DFT results

GeZn6O7 (C2/m); PBE; volume: 11 Å^3/atom
TiMo3B4 (Amm2); r2SCAN; volume: 10 Å^3/atom
monoclinic LaAcAg2As4 (Cm, #8); r2SCAN+rVV10; volume: 23 Å^3/atom
hexagonal LaOs3Si2 (P6/mmm, #191); r2SCAN; volume: 17 Å^3/atom
Bi2Ge2O7 (P-1); r2SCAN; volume: 15 Å^3/atom
orthorhombic Na2CuAlSb2 (Ibam, #72); r2SCAN+rVV10; volume: 23 Å^3/atom
GaBr3Cl6 (R32); rev-vdW-DF2; volume: 32 Å^3/atom
tetragonal ordered Sn0.5Ge0.5O2 (I41md, #109); PBEsol+D3(BJ); volume: 11 Å^3/atom